With optB88-vdW, we obtain for Mn5Au (P-62m) (remark: doubtful) a unit cell volume of 87.09 Å³ and a number of atoms in the cell of 6.
Calculations on Co2GaAl (P4/mmm) with MACE-MPA-0 (machine-learned potential) yield a unit cell volume of 47.04 Å³ and a number of formula units Z of 1.
With PBE+rVV10L, we obtain for GaAlN2 (R3m) a unit cell volume (hexagonal axes) of 133.5 Å³ and a number of atoms in the cell of 12.
Calculations on In4GaP3Sb2 (R3m) with DFT-PBEsol yield a unit-cell volume (hexagonal axes) of 834.9 Å³ and a number of formula units Z of 3.
With r²SCAN+rVV10, we obtain for ZrVSbO7 (No. 64) a cell volume (Z = 8) of 1122 Å³.
With LAK, we obtain for AuCu3-type LuPd3 a volume of the unit cell (4 atoms) of 71.20 Å³ and a volume per atom of 17.80 Å³.
With DFT-r2SCAN, we obtain for TbFe2B2 (No. 139) (remark: doubtful: it relaxed to a cell whose proportions differ from the given one's by over 8%) a unit-cell volume (Z = 2) of 117.1 Å³.
Calculations on KCd(NO2)3 (No. 146) with r²SCAN+rVV10 yield a volume of the conventional unit cell (hexagonal axes, 33 atoms) of 437.6 Å³.
Calculations on ScCo5 (No. 191) with DFT-PBEsol yield a volume of the unit cell of 74.40 Å³ and a number of atoms in the cell of 6.
With DFT (LDA), we obtain for NiBr2 (No. 166) a cell volume V (hexagonal axes, Z = 3) of 196.4 Å³ and a volume per atom of 21.82 Å³.
With DFT-r2SCAN, we obtain for TiMoN2 (No. 44) a volume of the unit cell (Z = 2) of 78.16 Å³.
With optB88-vdW, we obtain for ScAu5 (No. 189) a unit cell volume of 110.8 Å³, a number of atoms in the cell of 6 and a volume per atom of 18.46 Å³.
Calculations on Mg4Zn3O7 (No. 160) with rigid-ion Morse (force field) yield a volume of the unit cell (hexagonal axes) of 391.5 Å³ and a number of atoms in the cell of 42.
With DFT-r2SCAN, we obtain for Rb2Ru2Re4Te11 (No. 15) a cell volume V of 2250 Å³, a number of formula units Z of 4 and a volume per atom of 29.61 Å³.
Calculations on Ti4Co5Al (No. 123) with DFT-r2SCAN yield a volume of the conventional unit cell (10 atoms) of 129.7 Å³.
Calculations on Sc2Se3 (No. 12) with DFT-PBEsol yield a unit-cell volume (20 atoms) of 463.0 Å³ and a volume per atom of 23.15 Å³.
Calculations on MgFeInTe4 (No. 156) with DFT-r2SCAN yield a cell volume V (7 atoms) of 230.8 Å³.
With r²SCAN+U, we obtain for FeReO5 (No. 36) a conventional cell volume (Z = 4) of 479.6 Å³ and a volume per atom of 17.13 Å³.
Calculations on Cs2PtIr2Te6 (No. 162) with r²SCAN+rVV10 yield a volume of the unit cell (Z = 1) of 365.0 Å³.
Calculations on ordered Ga0.5Al0.5As (No. 31) with DFT-PBEsol yield a unit-cell volume (8 atoms) of 182.5 Å³.
With DFT-PBEsol, we obtain for InBr (Cmcm) a unit cell volume (8 atoms) of 242.1 Å³ and a volume per atom of 30.26 Å³.
Calculations on zinc-blende AlP (No. 216) with PBE+D3 yield a volume of the conventional unit cell of 166.0 Å³ and a number of atoms in the cell of 8.
With MACE-MPA-0+D3(BJ) (machine-learned potential), we obtain for ZrS2 (No. 166) a unit cell volume (hexagonal axes, 18 atoms) of 403.4 Å³.
With r²SCAN+U, we obtain for SrNiWO6 (No. 149) a unit-cell volume of 117.9 Å³ and a number of atoms in the cell of 9.
Calculations on LaMn2Si2 (No. 74) with DFT-r2SCAN yield a unit cell volume (Z = 4) of 375.6 Å³.
Calculations on PdSeS (No. 9) with r²SCAN+rVV10 yield a conventional cell volume of 516.5 Å³ and a number of formula units Z of 8.
With DFT (LDA), we obtain for BaS (No. 194) a cell volume of 122.3 Å³ and a number of atoms in the cell of 4.
Calculations on CaAl2Si3O10·2H2O (No. 9) with DFT-r2SCAN yield a volume of the unit cell of 1112 Å³ and a number of formula units Z of 4.
With DFT-PBE, we obtain for tetragonal BaNi2As2 (No. 139) a unit-cell volume of 205.1 Å³ and a number of atoms in the cell of 10.
Calculations on K3ClI2 (No. 164) with PBEsol+D3 yield a cell volume (Z = 1) of 226.1 Å³ and a volume per atom of 37.68 Å³.
Calculations on Hf3Nb3CoSb2 (P-62m) with DFT-r2SCAN yield a volume of the conventional unit cell of 172.5 Å³ and a number of formula units Z of 1.
With PET-OMat-S (machine-learned potential), we obtain for Y2HfTi3Ir4 (C222) a unit-cell volume of 400.2 Å³ and a number of formula units Z of 2.